{"compound": "Co2FeGa", "space_group": "Fm-3m", "method": "rev-vdW-DF2", "total spin moment [μB per formula unit]": 5.01}
{"compound": "Co₄Ni₂Pt₃", "space_group": "C2/m", "method": "r2SCAN+rVV10", "remark": "another spin order may be lower", "magnetic moment [μB/formula unit]": 9.88}
{"compound": "Zr₅Te₂", "space_group": "I4/mmm", "method": "r2SCAN+D4", "net magnetic moment [μB/formula unit]": 0.00}
{"compound": "SrMnZnAs", "space_group": "P4/nmm", "method": "PBEsol", "remark": "another spin order may be lower", "magnetic moment [μB/formula unit]": 1.69}
{"compound": "ErIrSi3", "space_group": "I4mm", "method": "PBEsol", "remark": "other calculations of this phase find no net moment", "total spin moment per formula unit [μB]": 2.50}
{"compound": "Ag₂Zn₂Al", "space_group": "C2/c", "method": "r2SCAN", "total spin moment per formula unit [μB]": 0.00}
{"compound": "EuCuTeF", "space_group": "P4/nmm", "method": "r2SCAN", "magnetic moment [μB/formula unit]": 7.0}
{"compound": "RhAl", "space_group": "P2₁3", "method": "r2SCAN", "magnetic moment per formula unit [μB]": 0.00}
{"compound": "LaNbN₂I₂", "space_group": "I4mm", "method": "r2SCAN+rVV10", "total magnetization per formula unit [Bohr magnetons]": 0.00}
{"compound": "Cu₂As", "space_group": "P4/nmm", "method": "PBE", "magnetic moment per formula unit [μB]": 0.00}
{"compound": "PbHfBr₆", "space_group": "R3̄", "method": "r2SCAN+rVV10", "net magnetic moment [μB per formula unit]": 0.00}
{"compound": "Na₂MnSnCl₆", "space_group": "R3", "method": "r2SCAN", "remark": "other calculations of this phase find no net moment", "M_tot [μB per formula unit]": 5.0}
{"compound": "Te4O9", "space_group": "R-3", "method": "HSE06+D3", "net moment per formula unit [μB]": 0.00}
{"compound": "murdochite-type Ni6MnO8", "space_group": "Fm-3m", "method": "r2SCAN+U", "remark": "the magnetic order is undecided", "net moment [μB/formula unit]": 3.0}
{"compound": "Fe₁₃Co₃", "space_group": "P4/mmm", "method": "PBE", "net magnetic moment [μB/formula unit]": 35.71}
{"compound": "PrCrO₄", "space_group": "I4₁/amd", "method": "r2SCAN+U", "remark": "4f moments left out", "magnetic moment per formula unit [μB]": 0.00}
{"compound": "FePd₈Ni₂", "space_group": "C2/m", "method": "r2SCAN+rVV10", "total magnetization per formula unit [Bohr magnetons]": 7.95}
{"compound": "CuBr₂", "space_group": "P2₁/c", "method": "r2SCAN+rVV10", "total spin moment [μB/formula unit]": 0.00}
{"compound": "MnFeCoGe", "space_group": "F4̄3m", "method": "r2SCAN", "magnetic moment per formula unit [μB]": 4.0}
{"compound": "SrO", "space_group": "P6₃/mmc", "method": "r2SCAN", "net moment per formula unit [μB]": 0.00}
{"compound": "CsKCoO₃", "space_group": "P2₁/m", "method": "HSE06", "net magnetic moment [μB/formula unit]": 0.00}
{"compound": "AgCuAsO₄", "space_group": "I4̄", "method": "PBEsol", "remark": "other calculations of this phase find no net moment", "magnetic moment [μB/formula unit]": 0.93}
{"compound": "MgV₂O₄", "space_group": "P1", "method": "r2SCAN+U", "remark": "the magnetic order is undecided", "magnetic moment per formula unit [μB]": 2.00}
{"compound": "VCo₄Be₂₀Al₅", "space_group": "I4̄", "method": "r2SCAN", "net moment per formula unit [μB]": 3.96}
{"compound": "Ba₂HfNbTe₆", "space_group": "P1̄", "method": "r2SCAN", "M_tot [μB per formula unit]": 0.00}
{"compound": "Li₂NiSi", "space_group": "F4̄3m", "method": "PBE", "total magnetic moment [μB/formula unit]": 0.00}
{"compound": "V₃MoRu₂", "space_group": "Cmmm", "method": "r2SCAN", "magnetic moment per formula unit [μB]": 0.00}
{"compound": "KAgNpBr6", "space_group": "P-31c", "method": "r2SCAN+U", "total magnetization per formula unit [Bohr magnetons]": 3.00}
{"compound": "Zn₃BN₃", "space_group": "P2₁/c", "method": "r2SCAN", "total magnetization per formula unit [Bohr magnetons]": 0.00}
{"compound": "Gd₄ZrIn₆Al₉", "space_group": "R3̄m", "method": "PBE+U", "net moment per formula unit [μB]": 0.00}
{"compound": "alpha-quartz SiO₂", "method": "r2SCAN", "net magnetic moment [μB/formula unit]": 0.00}
{"compound": "Hf3Ge4SbTe", "space_group": "Cmcm", "method": "r2SCAN", "total magnetization per formula unit [Bohr magnetons]": 0.00}